## K2HfBr4Cl2 (C2/m)
r2SCAN+rVV10 results
computed least direct gap with spin-orbit coupling: 3.54 eV

## Fe$_{3}$IrY$_{2}$ (P6$_{3}$/mmc)
r2SCAN meta-GGA results
sizes of spin moments (with spin-orbit coupling, Y): 0.39 μB
sizes of spin moments (with spin-orbit coupling, Fe): 2.82 μB
sizes of spin moments (with spin-orbit coupling, Ir): 0.45 μB
net spin moment (with spin-orbit coupling): 6.84 μB per formula unit

## MnRh$_{3}$S$_{4}$ (P$\bar{4}$3m)
r2SCAN meta-GGA results
mean Bader charge (Mn): 0.89 e
mean Bader charge (Rh): 0.30 e
mean Bader charge (S): -0.45 e

## PPtSr$_{2}$ (Amm2)
vdW-DF2 results
formation energy: -1.12 eV/atom

## V2O3(SeO3)2 (P21/c)
r2SCAN+rVV10 results
mean Bader basin volume (V): 6.8 Å³
mean Bader basin volume (Se): 14.0 Å³
mean Bader basin volume (O): 14.1 Å³

## CsNiRuCl6 (P312)
r2SCAN+U+rVV10 results
nearest neighbours (Ru–Cl): 2.37 Å
nearest neighbours (Ni–Cl): 2.41 Å
nearest neighbours (Cs–Cl): 3.41 Å

## SnSi2S6 (C2/c)
r2SCAN meta-GGA results
rms displacement at 298 K (S, a): 0.121 Å
rms displacement at 298 K (S, b): 0.127 Å
rms displacement at 298 K (S, c): 0.120 Å

## RuB (P-6m2), +1.2% biaxial strain in the (11-20) plane
DFT (PBEsol) results
lowest optical phonon at the zone centre (negative if imaginary): 532.9 cm⁻¹

## Mo$_{5}$Ti$_{2}$ (R$\bar{3}$m)
r2SCAN meta-GGA results
unscreened plasma energy of free electrons: 5.40 eV
least unscreened plasma energy over polarisations: 5.26 eV
lowest plasmon: 11.08 eV
plasmonic quality −ε1/ε2 at 633 nm: 0.16
sunlight absorbed by an opaque piece: 33 %
daylight through a 10 nm film: 14 %

## Y3Ni4Sn4 (Immm)
r2SCAN meta-GGA results
colour CIELAB (L*): 70
colour CIELAB (a*): 10
colour CIELAB (b*): 6
colour CIELAB (C*): 12

## Cu3Au(111) on ZnO(10−10) (wurtzite structure)
r2SCAN+rVV10 results
remark: this method failed a lab check: a work of adhesion's change between two substrates
work of separation: 1.49 J/m²
work of adhesion (at most twice the metal's surface energy): 1.49 J/m²
contact angle: 95 degrees

## MoN (P6$_{3}$/mmc), (10$\bar{1}$0) face
r2SCAN meta-GGA results
work function: 4.82 eV
experimental value: MoN (phase not stated): work function = 5.33 eV (capacitor top electrode material)